DFT results

At the HSE06 level, GaAl3Sb2As2 (Pmm2) shows a volume of the conventional unit cell of 207.9 Å³, a number of formula units Z of 1 and a volume per atom of 25.99 Å³. At the r²SCAN level, Sc2Pt3Al (R-3m, no. 166) shows a volume of the conventional unit cell (hexagonal axes) of 304.2 Å³ and a number of formula units Z of 3. At the r²SCAN level, La3CoSi2 (Pnma) shows a volume of the conventional unit cell of 611.3 Å³ and a number of formula units Z of 4. At the PBE level, PtCuAl4 (I422) shows a volume of the conventional unit cell (12 atoms) of 189.0 Å³ and a volume per atom of 15.75 Å³. According to r²SCAN, Ba2Pt6GeAs (R-3m, no. 166) has a volume of the conventional unit cell (hexagonal axes) of 652.1 Å³, a number of formula units Z of 3 and a volume per atom of 21.74 Å³. At the r²SCAN level, Cr2TiS4 (C2/m, no. 12) shows a volume of the conventional unit cell (Z = 2) of 245.4 Å³ and a volume per atom of 17.53 Å³. At the r²SCAN+rVV10 level, SnGe3Te4 (Pmmm, no. 47) shows a volume of the conventional unit cell of 220.8 Å³ and a number of formula units Z of 1. According to LDA, InGaB2N4 (Amm2, no. 38) has a volume of the conventional unit cell of 144.2 Å³ and a number of atoms in the cell of 16. At the PBE+U level, K3Fe2F9 (P-62c, no. 190) shows a volume of the conventional unit cell of 448.0 Å³ and a number of formula units Z of 2. At the SevenNet-0 (machine-learned potential) level, NbPt (Pmma, no. 51) shows a volume of the conventional unit cell of 66.65 Å³ and a number of atoms in the cell of 4. According to r²SCAN+U, InAl2TiO6 (Pna21) has a volume of the conventional unit cell (Z = 4) of 428.8 Å³. At the r²SCAN level, TiSb (Fm-3m) shows a volume of the conventional unit cell (Z = 4) of 174.6 Å³. At the LDA level, bismuth(III) phosphate (BiPO4) (I4_1/a, no. 88) shows a volume of the conventional unit cell (Z = 4) of 272.1 Å³. According to PBEsol, beta-Sr2SiO4 (P21/c) has a volume of the conventional unit cell of 384.7 Å³ and a number of formula units Z of 4. According to MACE-MPA-0 (machine-learned potential), wurtzite cadmium selenide (P6_3mc, no. 186) has a volume of the conventional unit cell (4 atoms) of 121.2 Å³. According to r²SCAN+rVV10, AuInO2 (R-3m) has a volume of the conventional unit cell (hexagonal axes) of 174.8 Å³ and a number of atoms in the cell of 12. According to r²SCAN, silicon dicarbodiimide (Si(CN2)2) (Pn-3m, no. 224) has a volume of the conventional unit cell (14 atoms) of 292.9 Å³. At the PBEsol level, LiAu2ZnAl (P3m1, no. 156) shows a volume of the conventional unit cell (5 atoms) of 83.20 Å³. At the MACE-MPA-0 (machine-learned potential) level, MnAl2Te4 (Fmm2, no. 42) shows a volume of the conventional unit cell of 905.5 Å³ and a number of formula units Z of 4. At the SCAN level, Co2NiAl (Fm-3m) (remark: doubtful) shows a volume of the conventional unit cell of 174.9 Å³ and a number of atoms in the cell of 16. At the r²SCAN level, SrTl2In2 (I4/mmm, no. 139) shows a volume of the conventional unit cell of 308.3 Å³ and a number of atoms in the cell of 10. At the LAK level, Cr3Si-type Nb3Rh shows a volume of the conventional unit cell (Z = 2) of 142.2 Å³. According to B3LYP, BiPS4 (Ibca) has a volume of the conventional unit cell of 2676 Å³ and a number of formula units Z of 16. According to r²SCAN+rVV10, Y3GePo2 (P-3m1) has a volume of the conventional unit cell of 176.8 Å³, a number of formula units Z of 1 and a volume per atom of 29.47 Å³.